Pd4Cu3As [I4/mmm, no. 139] by r2SCAN → interband contribution to ε2 at 0.5 eV 46, interband contribution to ε2 at 0.75 eV 36, interband contribution to ε2 at 1 eV 40, interband contribution to ε2 at 1.25 eV 29, interband contribution to ε2 at 1.5 eV 25, interband contribution to ε2 at 2 eV 21